Simulation summary

HISS run on SrRhGa (P4/nmm), +1.5% biaxial strain in the (001) plane, other dimensions held finished: lowest zone-center optical phonon frequency (negative if imaginary) = 90.40 1/cm